r2SCAN, intrinsic part, bands filled at 300 K run on La5Pb3Se (P6_3/mcm, no. 193) (remark: without its moments) finished: unconventional spin Hall conductivity (r²SCAN, spin polarisation along the spin flow) = 80 ħ/e S/cm, spin Hall conductivity (r2SCAN) = -79 ħ/e S/cm